Calculated properties

We ran r2SCAN meta-GGA on AgIn<sub>2</sub>Ga<sub>2</sub> (#72) and found that its R(450 nm) is 80 %, its R(550 nm) is 81 %, its R(633 nm) is 82 % and its R(650 nm) is 82 %.
We ran r2SCAN+rVV10 on Ba<sub>4</sub>N<sub>2</sub>F (#166) and found that its R(450 nm) is 26 %, its R(550 nm) is 25 %, its R(633 nm) is 24 % and its R(650 nm) is 23 %.
We ran r2SCAN meta-GGA on Al4AgPtY2 (#38) and found that its R(450 nm) is 53 %, its R(550 nm) is 55 %, its R(633 nm) is 56 % and its R(650 nm) is 56 %.
When Al4AgIrY2 (#38) is calculated with r2SCAN meta-GGA, the R(450 nm) is 47 %, the R(550 nm) is 52 %, the R(633 nm) is 58 % and the R(650 nm) is 58 %.